Computed values

orthorhombic Ga2In2As3Sb (No. 25); DFT (r2SCAN); unit cell volume: 216.7 Å³; number of formula units Z: 1; volume per atom: 27.09 Å³
tetragonal Zn2LaPN4 (No. 121); DFT (r2SCAN); volume of the conventional unit cell (16 atoms): 190.9 Å³; volume per atom: 11.93 Å³